NbTiN2 [R3m] was studied in DFT-PBE, where its formation energy per atom equals -1.06 eV per atom. Within DFT-r2SCAN, WON [P21/c] is found to have a formation energy per atom of -1.22 eV per atom.